Simulation summary

GaAl5As6 (Pmm2) by HSE06 -> calculated energy band gap 2.09 eV
BaSi2O2N2 (Pbcn), substitutional vanadium impurity at the Si site by r2SCAN with HSE06 band edges -> 300 K emission peak width (FWHM) for capture of a VBM hole by the 0 charge state 0.73 eV
Ba3Zn2Ga9 (Immm) by r²SCAN -> d_NN(Zn–Ga) 2.65 angstrom, nearest-neighbour spacing d(Ga–Ga) 2.69 angstrom, d_NN(Ba–Ga) 3.29 angstrom
Rb3VO3Se (R3c) by r2SCAN+rVV10 -> average volume per atom 24.5 Å³/atom
BaMgPt (Pnma) by r²SCAN -> interband contribution to ε_2 at 0.5 eV 42, interband contribution to ε_2 at 0.75 eV 43, interband contribution to ε_2 at 1 eV 37, interband contribution to ε_2 at 1.25 eV 31, interband contribution to ε_2 at 1.5 eV 21, interband contribution to ε_2 at 2 eV 11
RbKZnO2 (I4mm) by G0W0+BSE -> E_b (lowest direct exciton) 1.431 eV, n_BSE(589 nm) 1.715
Ba12Pd5Cu (C2/m) by r2SCAN+rVV10 -> density of states at the Fermi level 0.59 per eV per atom
FrCr5S8 (C2/m) by HSE06 -> calculated smallest valence-to-conduction band separation at the same k-point 2.08 eV, calculated E_g^SOC 2.07 eV
MgCo4P2 (P42/mnm) by r²SCAN -> elastic stiffness constant C11 255 GPa, elastic stiffness constant C12 157 GPa, elastic stiffness constant C13 125 GPa, elastic stiffness constant C33 270 GPa, elastic stiffness constant C44 80.2 GPa, elastic stiffness constant C66 117 GPa
CuIn5Se8 (P-42m), at 600 K by r2SCAN+rVV10 -> median free path of the heat carriers 27 nm, κ-weighted median phonon speed 1.6 km/s, τ_median of heat-conducting phonons 14 ps
wolframite-type ScTaO4 (P2/c) by HSE06 -> high-frequency dielectric constant 4.32, refraction index 2.08, birefringence 0.089, sub-bandgap reflectance 0.123, high-frequency polarizability α_∞ 8.76 Å³ per formula unit
PbBiO2Cl (Cmcm) by r²SCAN -> average self-force constant of Pb 105 N/m, average self-force constant of Bi 218 N/m, average self-force constant of O 139 N/m, average self-force constant of Cl 27 N/m
Ta6VRu5 (Cmmm) by r²SCAN -> G-modulus 84.2 GPa, elastic modulus 228 GPa, Poisson's ratio 0.35, mass density 14.6 g/cm3, inverse volume compressibility 260 GPa, universal elastic anisotropy (A_U) 0.26
FeIr5 (Cm) by r²SCAN -> magnetization M 0.00 μB/atom
V3Co2Pt3 (Pmmm) by r²SCAN -> Co-site V_zz 2.44 ×10²¹ V/m², magnitude of e²qQ/h at the Co site 24.7 MHz, highest Co NQR frequency 5.30 MHz
LaP2 (Cc), hole carriers by r2SCAN + spin-orbit coupling (remark: The undoped crystal's own electrons and holes change the coefficient by 10 μV/K or more up to 10¹⁸ per cm³ at 600 K and up to 10¹⁹ at 900 K, and the second set's often at heavier doping and lower temperature too. Those values, of which some even have their sign reversed, hang on the gap, and on giving electrons and holes the same relaxation time. r2SCAN usually makes a gap too narrow. HSE06 gives these bands a gap of 1.02 eV) -> Seebeck coefficient S at T = 300 K and doping concentration 1e+18 cm⁻³ 459 μV/K, Seebeck coefficient S at T = 300 K and doping concentration 1e+19 cm⁻³ 265 μV/K, Seebeck coefficient S at T = 300 K and doping concentration 1e+20 cm⁻³ 104 μV/K, Seebeck coefficient S at T = 300 K and doping concentration 1e+21 cm⁻³ 32 μV/K
Ba2InGaSe5 (Cmc21), at 300 K by r2SCAN+rVV10 -> lattice thermal conductivity (κ_l) along [100] 1.4 W m-1 K-1, lattice thermal conductivity κ_l in the b direction 0.49 W m-1 K-1, κ_lat (c axis) 0.72 W m-1 K-1
Ba0.25Sr0.75Gd2O4 (Pnma), configurationally random alloy by r²SCAN -> average volume per atom 15.4 Å³/atom
trigonal CaMg2As2 (0001)/orthorhombic MoO3 (100) by r2SCAN+rVV10 -> work per unit area to separate the interface into two free surfaces 0.97 J/m^2, shortest interatomic distance across the interface 1.97 angstrom, interface dipole Δ -2.45 eV
VMnRh6 (P4/mmm) by r²SCAN -> G-modulus 139 GPa, elastic modulus 351 GPa, Poisson's ratio 0.26, mass density 11 g/cm3, inverse volume compressibility 245 GPa, universal elastic anisotropy (A_U) 0.47
LaV2ReO10 (I4/m) by HSE06 -> calculated energy band gap 4.31 eV
Ag2PuO4 (P2/m) by HSE06 -> calculated energy band gap 1.83 eV
MgZnSe2 (I-42d) by r2SCAN + spin-orbit coupling -> spin-orbit split-off energy 0.37 eV, valence-band spin-splitting energy 0.00 meV, conduction-band spin splitting 0.00 meV
Sn4AsI2Br3 (C2/m) by PET-OMat-S (machine-learned potential) -> heat of formation -0.60 eV atom⁻¹